- Ta3Sn [Pm-3n]: PBE electronic DOS in a window of about ±0.2 eV centered on the Fermi energy 1.119 states/eV per atom
- TaAl [P-3m1]: PBE+SOC electronic DOS in a window of about ±0.2 eV centered on the Fermi energy 0.605 states/eV per atom, Fermi velocity averaged over the Fermi surface 4.038 10⁵ m/s
- V2WCN2 [P3m1]: r2SCAN electronic DOS in a window of about ±0.2 eV centered on the Fermi energy 0.206 states/eV per atom, VRH shear modulus G 266.2 GPa, E_VRH 639.9 GPa, elastic tensor component C11 677.7 GPa, elastic tensor component C12 207.4 GPa, elastic tensor component C13 137.7 GPa
- B2 MgAg [Pm-3m]: rSCAN electronic DOS in a window of about ±0.2 eV centered on the Fermi energy 0.271 states/eV per atom, Fermi velocity averaged over the Fermi surface 13.21 10⁵ m/s
- Ni3PdIn2 [P-6m2]: optB86b-vdW electronic DOS in a window of about ±0.2 eV centered on the Fermi energy 0.868 states/eV per atom
- B2 MgY [Pm-3m], +1.6% uniaxial strain along [110]: AM05 electronic DOS in a window of about ±0.2 eV centered on the Fermi energy 1.242 states/eV per atom, Fermi velocity averaged over the Fermi surface 2.902 10⁵ m/s, direction-averaged Drude plasma frequency 3.835 eV, ρ0λ averaged over transport directions 11.30 10⁻¹⁶ Ω m², E_strained − E_unstrained 1.174 meV/atom, applied uniaxial stress (σ > 0 for tension) 0.936 GPa
- tetragonal CaRh2P2 [I4/mmm, no. 139]: PBEsol electronic DOS in a window of about ±0.2 eV centered on the Fermi energy 0.568 states/eV per atom, VRH shear modulus G 80.00 GPa, E_VRH 204.0 GPa, elastic tensor component C11 240.8 GPa, elastic tensor component C12 93.88 GPa, elastic tensor component C13 108.4 GPa
- AuInSe2, nanosheet, two layers, parallel, Au over Se: PBE+D3(BJ) electronic DOS in a window of about ±0.2 eV centered on the Fermi energy 0.158 states/eV per atom, adhesion energy between the two layers 0.354 J m-2